Simulation summary

## wurtzite AlSb (space group P63mc)
r²SCAN+D3(BJ) results
unit cell volume (4 atoms): 115.8 Å³

## HfTaC2 (space group P4/mmm)
r2SCAN results
cell volume: 46.88 Å³
number of formula units Z: 1

## Li4Ni3F12 (space group R-3)
r²SCAN+U results
conventional cell volume (hexagonal axes): 562.6 Å³
number of formula units Z: 3

## NaCrTe2 (space group Fd-3m)
r2SCAN results
volume of the conventional unit cell (Z = 16): 1661 Å³

## Li2S2 (space group P42/mnm)
r2SCAN results
cell volume V: 154.8 Å³
number of atoms in the cell: 8

## Bi2O3 (space group P21212)
r2SCAN results
volume of the conventional unit cell (Z = 12): 1084 Å³

## Be2Zn3SSe4 (space group R3m)
LDA+U results
volume of the conventional unit cell (hexagonal axes): 562.0 Å³
number of atoms in the cell: 30

## Al2Ga2N2PAs (space group Pm)
PBEsol results
unit cell volume (8 atoms): 124.3 Å³